Simulation summary

compound & symmetry & method & result \\
\hline
Sr$_{3}$Ni$_{6}$As$_{2}$P$_{4}$ & Immm & r²SCAN & interband part of Im ε(ω) at a photon energy of 3 eV 5.4; interband part of Im ε(ω) at a photon energy of 5 eV 6.7 \\
La$_{6}$NiRu$_{2}$Cl$_{3}$ & C2/m & r2SCAN+rVV10 & interband part of Im ε(ω) at a photon energy of 0.5 eV 15; interband part of Im ε(ω) at a photon energy of 0.75 eV 23; interband part of Im ε(ω) at a photon energy of 1 eV 15; interband part of Im ε(ω) at a photon energy of 1.25 eV 9.5; interband part of Im ε(ω) at a photon energy of 1.5 eV 11; interband part of Im ε(ω) at a photon energy of 2 eV 11 \\
ZrRh5Al4 & P4/mmm & r²SCAN & interband part of Im ε(ω) at a photon energy of 0.5 eV 38; interband part of Im ε(ω) at a photon energy of 0.75 eV 22; interband part of Im ε(ω) at a photon energy of 1 eV 25; interband part of Im ε(ω) at a photon energy of 1.25 eV 25; interband part of Im ε(ω) at a photon energy of 1.5 eV 27; interband part of Im ε(ω) at a photon energy of 2 eV 17 \\
Y8Te4Se3S & R-3m & r2SCAN+rVV10 & interband part of Im ε(ω) at a photon energy of 3 eV 3.6; interband part of Im ε(ω) at a photon energy of 5 eV 7.7 \\
Cu$_{6}$CoO$_{8}$ & Fm-3m & r2SCAN+U & interband part of Im ε(ω) at a photon energy of 0.5 eV 9.7; interband part of Im ε(ω) at a photon energy of 0.75 eV 8.6; interband part of Im ε(ω) at a photon energy of 1 eV 4.2; interband part of Im ε(ω) at a photon energy of 1.25 eV 3.8; interband part of Im ε(ω) at a photon energy of 1.5 eV 3.8; interband part of Im ε(ω) at a photon energy of 2 eV 1.8 \\
CuHf4N3 & R-3m & r²SCAN & interband part of Im ε(ω) at a photon energy of 0.5 eV 89; interband part of Im ε(ω) at a photon energy of 0.75 eV 76; interband part of Im ε(ω) at a photon energy of 1 eV 65; interband part of Im ε(ω) at a photon energy of 1.25 eV 39; interband part of Im ε(ω) at a photon energy of 1.5 eV 25; interband part of Im ε(ω) at a photon energy of 2 eV 16 \\
CsMo$_{3}$S$_{3}$ & P6$_{3}$/m & r²SCAN & interband part of Im ε(ω) at a photon energy of 0.5 eV 0.00; interband part of Im ε(ω) at a photon energy of 0.75 eV 0.00; interband part of Im ε(ω) at a photon energy of 1 eV 0.00; interband part of Im ε(ω) at a photon energy of 1.25 eV 0.02; interband part of Im ε(ω) at a photon energy of 1.5 eV 0.75; interband part of Im ε(ω) at a photon energy of 2 eV 2.9 \\
Zr5As2Te4 & R-3m & r2SCAN+rVV10 & interband part of Im ε(ω) at a photon energy of 0.5 eV 38; interband part of Im ε(ω) at a photon energy of 0.75 eV 34; interband part of Im ε(ω) at a photon energy of 1 eV 28; interband part of Im ε(ω) at a photon energy of 1.25 eV 28; interband part of Im ε(ω) at a photon energy of 1.5 eV 26; interband part of Im ε(ω) at a photon energy of 2 eV 18 \\
Mg5Pt6Ag & Immm & r²SCAN & interband part of Im ε(ω) at a photon energy of 0.5 eV 38; interband part of Im ε(ω) at a photon energy of 0.75 eV 20; interband part of Im ε(ω) at a photon energy of 1 eV 14; interband part of Im ε(ω) at a photon energy of 1.25 eV 13; interband part of Im ε(ω) at a photon energy of 1.5 eV 16; interband part of Im ε(ω) at a photon energy of 2 eV 17 \\
SmMgTl & P-62m & r²SCAN & interband part of Im ε(ω) at a photon energy of 3 eV 13; interband part of Im ε(ω) at a photon energy of 5 eV 7.4 \\
Ca2Pt3Ga4Ge & P-4m2 & r²SCAN & interband part of Im ε(ω) at a photon energy of 0.5 eV 87; interband part of Im ε(ω) at a photon energy of 0.75 eV 45; interband part of Im ε(ω) at a photon energy of 1 eV 34; interband part of Im ε(ω) at a photon energy of 1.25 eV 33; interband part of Im ε(ω) at a photon energy of 1.5 eV 22; interband part of Im ε(ω) at a photon energy of 2 eV 18 \\
Y$_{3}$Ga$_{3}$Ge$_{2}$ & Cmcm & r²SCAN & interband part of Im ε(ω) at a photon energy of 3 eV 17; interband part of Im ε(ω) at a photon energy of 5 eV 9.5 \\
BaCa$_{2}$MgIn$_{4}$ & R-3m & r²SCAN & interband part of Im ε(ω) at a photon energy of 3 eV 6.6; interband part of Im ε(ω) at a photon energy of 5 eV 3.5 \\
Ta$_{3}$V$_{3}$Rh$_{2}$ & Pmm2 & r²SCAN & interband part of Im ε(ω) at a photon energy of 3 eV 17; interband part of Im ε(ω) at a photon energy of 5 eV 12 \\
MnCo$_{2}$NiN & P4/mmm & r²SCAN & interband part of Im ε(ω) at a photon energy of 0.5 eV 41; interband part of Im ε(ω) at a photon energy of 0.75 eV 41; interband part of Im ε(ω) at a photon energy of 1 eV 30; interband part of Im ε(ω) at a photon energy of 1.25 eV 23; interband part of Im ε(ω) at a photon energy of 1.5 eV 18; interband part of Im ε(ω) at a photon energy of 2 eV 22 \\
La$_{3}$Ni$_{4}$Ga$_{7}$ & C2/m & r²SCAN & interband part of Im ε(ω) at a photon energy of 3 eV 13; interband part of Im ε(ω) at a photon energy of 5 eV 8.0 \\
CaZn4Ge2 & P2/m & r²SCAN & interband part of Im ε(ω) at a photon energy of 3 eV 24; interband part of Im ε(ω) at a photon energy of 5 eV 5.8 \\
SrCaCuSi$_{3}$ & Fmmm & r²SCAN & interband part of Im ε(ω) at a photon energy of 3 eV 13; interband part of Im ε(ω) at a photon energy of 5 eV 7.2 \\
Ta$_{6}$W$_{5}$Mo & Immm & r²SCAN & interband part of Im ε(ω) at a photon energy of 3 eV 17; interband part of Im ε(ω) at a photon energy of 5 eV 21 \\
Mg$_{3}$Ag$_{4}$Al & R-3m & r²SCAN & interband part of Im ε(ω) at a photon energy of 0.5 eV 25; interband part of Im ε(ω) at a photon energy of 0.75 eV 13; interband part of Im ε(ω) at a photon energy of 1 eV 11; interband part of Im ε(ω) at a photon energy of 1.25 eV 7.8; interband part of Im ε(ω) at a photon energy of 1.5 eV 8.5; interband part of Im ε(ω) at a photon energy of 2 eV 22 \\
LaNi$_{3}$PdB & P6/mmm & r²SCAN & interband part of Im ε(ω) at a photon energy of 3 eV 14; interband part of Im ε(ω) at a photon energy of 5 eV 7.5 \\
Au$_{7}$Zn$_{2}$Al$_{2}$ & Imm2 & r²SCAN & interband part of Im ε(ω) at a photon energy of 3 eV 7.7; interband part of Im ε(ω) at a photon energy of 5 eV 4.0 \\
ordered YTe$_{0.25}$Se$_{0.75}$ & Pm-3m & r2SCAN+rVV10 & interband part of Im ε(ω) at a photon energy of 0.5 eV 6.4; interband part of Im ε(ω) at a photon energy of 0.75 eV 3.2; interband part of Im ε(ω) at a photon energy of 1 eV 2.3; interband part of Im ε(ω) at a photon energy of 1.25 eV 2.0; interband part of Im ε(ω) at a photon energy of 1.5 eV 2.0; interband part of Im ε(ω) at a photon energy of 2 eV 1.6 \\
La$_{2}$Pd$_{4}$GaSn$_{3}$ & P-4m2 & r²SCAN & interband part of Im ε(ω) at a photon energy of 0.5 eV 72; interband part of Im ε(ω) at a photon energy of 0.75 eV 39; interband part of Im ε(ω) at a photon energy of 1 eV 23; interband part of Im ε(ω) at a photon energy of 1.25 eV 18; interband part of Im ε(ω) at a photon energy of 1.5 eV 15; interband part of Im ε(ω) at a photon energy of 2 eV 12 \\